Calculated properties

orthorhombic V₃Co₄B₇ in Cmcm | r2SCAN meta-GGA | mean Bader atomic volume of vanadium 8.4 Å³ | mean Bader atomic volume of cobalt 9.8 Å³ | mean Bader atomic volume of boron 7.6 Å³
KMg4As3 in R-3m | r²SCAN+rVV10 | mean Bader atomic volume of potassium 21.9 Å³ | mean Bader atomic volume of magnesium 7.3 Å³ | mean Bader atomic volume of arsenic 49.1 Å³
La4Ge3S12 in R3c | r2SCAN meta-GGA | mean Bader atomic volume of lanthanum 21.1 Å³ | mean Bader atomic volume of germanium 12.3 Å³ | mean Bader atomic volume of sulfur 27.5 Å³
CsCdInCl6 in P312 | r²SCAN+rVV10 | mean Bader atomic volume of cesium 38.9 Å³ | mean Bader atomic volume of cadmium 15.8 Å³ | mean Bader atomic volume of indium 13.6 Å³ | mean Bader atomic volume of chlorine 32.6 Å³
MgIn4GeSe8 in R3m | r²SCAN+rVV10 | mean Bader atomic volume of magnesium 7.1 Å³ | mean Bader atomic volume of indium 18.1 Å³ | mean Bader atomic volume of germanium 17.0 Å³ | mean Bader atomic volume of selenium 33.5 Å³
tetragonal HfZr₂Ni₉ in P4/mmm | r2SCAN meta-GGA | mean Bader atomic volume of hafnium 12.0 Å³ | mean Bader atomic volume of zirconium 12.0 Å³ | mean Bader atomic volume of nickel 13.0 Å³
tetragonal YAg₂SnS₄ in I4̄m2 | r2SCAN meta-GGA | mean Bader atomic volume of silver 19.1 Å³ | mean Bader atomic volume of yttrium 14.2 Å³ | mean Bader atomic volume of tin 18.2 Å³ | mean Bader atomic volume of sulfur 24.9 Å³
orthorhombic Ti₅Co₆Pd in Cmmm | r2SCAN meta-GGA | mean Bader atomic volume of titanium 9.7 Å³ | mean Bader atomic volume of cobalt 15.3 Å³ | mean Bader atomic volume of palladium 17.5 Å³
Y7Fe2Se2 in Imm2 | r2SCAN meta-GGA | mean Bader atomic volume of yttrium 20.5 Å³ | mean Bader atomic volume of iron 34.9 Å³ | mean Bader atomic volume of selenium 32.5 Å³
cubic YMgCuGa in F4̄3m | r2SCAN meta-GGA | mean Bader atomic volume of yttrium 15.9 Å³ | mean Bader atomic volume of magnesium 6.5 Å³ | mean Bader atomic volume of copper 24.3 Å³ | mean Bader atomic volume of gallium 29.3 Å³
triclinic GeTeSe in P1 | r²SCAN+rVV10 | mean Bader atomic volume of germanium 18.0 Å³ | mean Bader atomic volume of tellurium 39.8 Å³ | mean Bader atomic volume of selenium 34.6 Å³
orthorhombic CrPS₃ in Pnma | r²SCAN+rVV10 | mean Bader atomic volume of chromium 9.3 Å³ | mean Bader atomic volume of phosphorus 18.2 Å³ | mean Bader atomic volume of sulfur 23.4 Å³
trigonal KCuNpCl₆ in P3̄1c | r²SCAN+U+rVV10 | mean Bader atomic volume of potassium 21.5 Å³ | mean Bader atomic volume of copper 12.4 Å³ | mean Bader atomic volume of neptunium 18.3 Å³ | mean Bader atomic volume of chlorine 32.7 Å³
triclinic C₁₃H₁₆O₂ in P1̄ | r²SCAN+rVV10 | mean Bader atomic volume of carbon 8.7 Å³ | mean Bader atomic volume of hydrogen 6.5 Å³ | mean Bader atomic volume of oxygen 13.4 Å³
rhombohedral PrAu₃Al₇ in R3̄c | r2SCAN meta-GGA | mean Bader atomic volume of praseodymium 19.9 Å³ | mean Bader atomic volume of gold 35.4 Å³ | mean Bader atomic volume of aluminum 10.8 Å³
rhombohedral TlErTe₂ in R3̄m | r²SCAN+rVV10 | mean Bader atomic volume of thallium 31.7 Å³ | mean Bader atomic volume of erbium 17.1 Å³ | mean Bader atomic volume of tellurium 42.5 Å³
SrCaCuGe2Si in Fmmm | r2SCAN meta-GGA | mean Bader atomic volume of strontium 19.1 Å³ | mean Bader atomic volume of calcium 14.8 Å³ | mean Bader atomic volume of copper 20.2 Å³ | mean Bader atomic volume of germanium 27.1 Å³ | mean Bader atomic volume of silicon 25.2 Å³
monoclinic RbAgCaCl₄ in P2₁/m | r²SCAN+rVV10 | mean Bader atomic volume of rubidium 27.8 Å³ | mean Bader atomic volume of silver 21.6 Å³ | mean Bader atomic volume of calcium 13.6 Å³ | mean Bader atomic volume of chlorine 31.6 Å³
Y3Co7Cu2 in R-3m | r2SCAN meta-GGA | mean Bader atomic volume of yttrium 14.6 Å³ | mean Bader atomic volume of cobalt 15.3 Å³ | mean Bader atomic volume of copper 13.7 Å³
tetragonal La₅Ru₂Ga in I4/mcm | r2SCAN meta-GGA | mean Bader atomic volume of lanthanum 26.2 Å³ | mean Bader atomic volume of ruthenium 27.1 Å³ | mean Bader atomic volume of gallium 36.4 Å³
rhombohedral YScTe₂ in R3̄m | r²SCAN+rVV10 | mean Bader atomic volume of yttrium 17.1 Å³ | mean Bader atomic volume of scandium 12.8 Å³ | mean Bader atomic volume of tellurium 39.1 Å³
monoclinic Ti₄CON₂ in P2/m | r2SCAN meta-GGA | mean Bader atomic volume of titanium 7.9 Å³ | mean Bader atomic volume of carbon 12.4 Å³ | mean Bader atomic volume of oxygen 10.9 Å³ | mean Bader atomic volume of nitrogen 11.3 Å³
monoclinic C₉H₇N₇ in Pc | r²SCAN+rVV10 | mean Bader atomic volume of carbon 9.4 Å³ | mean Bader atomic volume of hydrogen 5.0 Å³ | mean Bader atomic volume of nitrogen 13.6 Å³
rhombohedral YHfZr₂N₄ in R3m | r2SCAN meta-GGA | mean Bader atomic volume of yttrium 12.7 Å³ | mean Bader atomic volume of hafnium 11.1 Å³ | mean Bader atomic volume of zirconium 11.6 Å³ | mean Bader atomic volume of nitrogen 13.2 Å³